Simulation summary

DFT (PBE) gives VFeP [Pnma, orthorhombic] a volume of the conventional unit cell (Z = 4) of 137.3 Å³.
PBE+D3(BJ) predicts that InAlTe2 [P-6m2, hexagonal] has a unit cell volume (8 atoms) of 261.1 Å³.
MACE-MPA-0 (machine-learned potential) gives NiVO3 [R-3, rhombohedral] a unit cell volume (hexagonal axes) of 307.6 Å³ and a number of formula units Z of 6.
r2SCAN meta-GGA predicts that Ba3Lu2Se6 [I4/mmm, tetragonal] has a volume of the conventional unit cell (Z = 2) of 729.0 Å³ and a volume per atom of 33.14 Å³.
rigid-ion Morse (force field) predicts that Cu2FeAlO4 [P-3m1, trigonal] has a volume of the conventional unit cell (Z = 1) of 83.39 Å³.
r2SCAN+D3(BJ) gives TeSe [C2, monoclinic] a cell volume (12 atoms) of 365.3 Å³ and a volume per atom of 30.44 Å³.
DFT-LDA predicts that Pt4GeSi3 [Pm, monoclinic] has a cell volume V of 120.6 Å³, a number of formula units Z of 1 and a volume per atom of 15.08 Å³.
AM05 gives cubic perovskite BaNbO3 [Pm-3m] a unit cell volume of 68.25 Å³, a number of formula units Z of 1 and a volume per atom of 13.65 Å³.
r2SCAN+rVV10 gives KTl2Bi [Fm-3m] a unit-cell volume (16 atoms) of 511.8 Å³.
r2SCAN+rVV10 predicts that SrZn2Sb2 [P-3m1, trigonal] has a volume of the conventional unit cell (Z = 1) of 133.9 Å³.
WC gives rock-salt InSe a unit cell volume of 202.1 Å³, a number of formula units Z of 4 and a volume per atom of 25.26 Å³.
DFT (PBEsol) gives Pd3Al [Pm-3m] a unit cell volume of 57.01 Å³ and a number of atoms in the cell of 4.
MEAM (force field) gives CoMn [Pm-3m, cubic] a cell volume of 22.77 Å³ and a number of formula units Z of 1.
r2SCAN+rVV10 gives Y4Te5S [C2/m, monoclinic] a volume of the conventional unit cell of 648.8 Å³, a number of formula units Z of 2 and a volume per atom of 32.44 Å³.
r2SCAN+U predicts that Ba2In2O5 [Ima2, orthorhombic] has a unit cell volume (36 atoms) of 613.4 Å³.
r2SCAN meta-GGA predicts that TlBiS2 [R-3m, rhombohedral] has a unit-cell volume (hexagonal axes) of 327.8 Å³, a number of atoms in the cell of 12 and a volume per atom of 27.32 Å³.
PBE+D4 gives Cu2GaAl2 [P3m1, trigonal] a unit cell volume of 72.40 Å³, a number of atoms in the cell of 5 and a volume per atom of 14.48 Å³.
DFT (PBEsol) gives Fr2MgF4 [I4/mmm, tetragonal] a conventional cell volume of 268.5 Å³ and a number of atoms in the cell of 14.
DFT (PBE) gives ZrTaNbN3 [C2/c, monoclinic] a conventional cell volume of 270.1 Å³ and a number of atoms in the cell of 24.
PET-OMAD-S (machine-learned potential) predicts that InB5N3P3 [Cm, monoclinic] has a volume of the unit cell of 269.7 Å³, a number of atoms in the cell of 24 and a volume per atom of 11.24 Å³.
r2SCAN+rVV10 gives Sc3InSe4 [C2/m] a unit cell volume of 782.7 Å³ and a number of formula units Z of 4.
DFT (PBEsol) gives Ba2AgSbO6 [I4/m] a unit cell volume (Z = 2) of 287.9 Å³ and a volume per atom of 14.40 Å³.
HISS predicts that Ca2Pd2Mg [Immm, orthorhombic] has a cell volume (Z = 2) of 232.2 Å³ and a volume per atom of 23.22 Å³.
DFT (PBEsol) predicts that BaSrHfTiO6 [F-43m, cubic] has a unit cell volume of 521.1 Å³, a number of atoms in the cell of 40 and a volume per atom of 13.03 Å³.
HSE06 hybrid DFT gives KAu2P [I-42d, tetragonal] (remark: doubtful) a conventional cell volume of 507.7 Å³ and a number of atoms in the cell of 16.
DFT (PBEsol) gives Lu3RuGa2Zn3 [P-62m] a unit cell volume of 163.2 Å³ and a number of formula units Z of 1.
B3LYP predicts that Zn3P2S8 [P-4n2] has a unit cell volume of 600.3 Å³, a number of atoms in the cell of 26 and a volume per atom of 23.09 Å³.
r2SCAN meta-GGA predicts that Tb3YN2 [P63/mmc, hexagonal] has a cell volume V (12 atoms) of 252.7 Å³.
r2SCAN meta-GGA gives LiVN2 [R3m, rhombohedral] a cell volume (hexagonal axes, 12 atoms) of 106.0 Å³.
MACE-MPA-0 (machine-learned potential) gives YSc2SnC [P4/mmm, tetragonal] a cell volume (Z = 1) of 101.2 Å³.
DFT-LDA predicts that LiTaTe2 [P63/mmc, hexagonal] has a cell volume (Z = 2) of 173.2 Å³ and a volume per atom of 21.66 Å³.
vdW-DF2 predicts that SrCaP [P2/m, monoclinic] has a volume of the conventional unit cell (6 atoms) of 236.4 Å³.